{"formula": "HfAg₂F₇", "sg": "C2/c, No. 15", "xc": "r2SCAN shifted to the HSE06 gap", "calculated absorption onset relative to the band gap [eV]": 0.18, "lowest photon energy with direct absorption coefficient α_dir ≥ 10 μm⁻¹ [eV]": 0.97}
{"formula": "Co₃TeO₆", "sg": "R3, No. 146", "xc": "r2SCAN+U shifted to the HSE06 gap", "calculated absorption onset relative to the band gap [eV]": 0.64, "lowest photon energy with direct absorption coefficient α_dir ≥ 10 μm⁻¹ [eV]": 4.28, "α_direct at λ = 589 nm [per μm]": 0.00, "theoretical maximum power conversion efficiency of a 0.5 μm thick solar cell from direct absorption [%]": 2.7}
{"formula": "NaK₂HTe", "sg": "P4/mmm, No. 123", "xc": "r2SCAN+rVV10 shifted to the HSE06 gap", "calculated absorption onset relative to the band gap [eV]": 0.99, "lowest photon energy with direct absorption coefficient α_dir ≥ 10 μm⁻¹ [eV]": 3.79, "α_direct at λ = 589 nm [per μm]": 0.00, "theoretical maximum power conversion efficiency of a 0.5 μm thick solar cell from direct absorption [%]": 1.0}
{"formula": "Re2O3(PO4)2", "sg": "Pnma", "xc": "r2SCAN shifted to the HSE06 gap", "calculated absorption onset relative to the band gap [eV]": 0.07, "lowest photon energy with direct absorption coefficient α_dir ≥ 10 μm⁻¹ [eV]": 2.17, "theoretical maximum power conversion efficiency of a 0.5 μm thick solar cell from direct absorption [%]": 20.3}